First-principles data

Q: What does AM05 give for monoclinic FeCaS2O8 [C2/m] (remark: other calculations of this phase find no net moment)?
A: The net moment m per formula unit is 4.00 μB.

Task: estimate the r2SCAN result for NiRh4Pt4 [I4/mmm].
Answer: total magnetization 5.03 μB per formula unit

Q: What does r²SCAN+rVV10 give for triclinic BiSn2Nb [P-1]?
A: The magnetic moment is 0.00 μB per formula unit.

Q: What does r2SCAN give for triclinic MoSn15Bi16O56 [P-1] (remark: the magnetic order is undecided)?
A: The total spin moment per formula unit is 2.00 μB.

Task: estimate the r2SCAN result for La4Rh3 [I-43d].
Answer: magnetic moment 0.00 μB per formula unit

Q: What does r2SCAN give for hexagonal Fe3Mn2Ge [P63/mmc] (remark: the magnetic order is undecided)?
A: The magnetic moment per formula unit is 14.39 μB.

Task: estimate the r2SCAN result for tetragonal CuLi6Cl8 [I4/mmm].
Answer: total magnetic moment per formula unit 0.00 μB

Q: What does r²SCAN+U+rVV10 give for trigonal MnHgPbCl6 [P-31c]?
A: The net moment per formula unit is 0.00 μB.

Task: estimate the HSE06 result for tetragonal NiTbSb2 [P4/nmm] (remark: other calculations of this phase find no net moment).
Answer: magnetic moment 6.05 μB/formula unit

Task: estimate the r²SCAN+rVV10 result for orthorhombic Mn2MgO3 [Immm] (remark: not the ground state).
Answer: total magnetic moment 10.00 μB/formula unit

Q: What does r²SCAN+U give for rhombohedral MoFe3O6 [R-3]?
A: The net moment per formula unit is 12.0 μB.

Task: estimate the r2SCAN result for tetragonal Rh4Fe [I4/mmm] (remark: not the ground state).
Answer: magnetic moment 3.83 μB/formula unit

Task: estimate the PBEsol result for trigonal PdCoFe [P3m1] (remark: another spin order may be lower).
Answer: total magnetic moment per formula unit 4.68 μB

Q: What does r2SCAN give for tetragonal Zn4CdO5 [I4/mmm]?
A: The total spin moment per formula unit is 0.00 μB.

Task: estimate the r²SCAN+rVV10 result for monoclinic Bi5SnMn2La [P21/m] (remark: the magnetic order is undecided).
Answer: net moment 0.00 μB/formula unit

Task: estimate the r2SCAN result for tetragonal In2ON [P4/mmm].
Answer: magnetic moment per formula unit 0.00 μB